{"formula": "Al8Fe2Mn2Y", "sg": "Fmmm", "xc": "r2SCAN", "total magnetic moment [μB/formula unit]": 8.75}
{"formula": "NiMg3S4", "sg": "Pm-3m", "xc": "r2SCAN+rVV10", "magnetic moment [μB per formula unit]": 0.00}
{"formula": "MoNiCl6", "sg": "C2", "xc": "r2SCAN+U", "total spin moment [μB per formula unit]": 0.00}
{"formula": "MnMgSeTe", "sg": "Pmm2", "xc": "MS2", "total magnetic moment per formula unit [μB]": 0.00}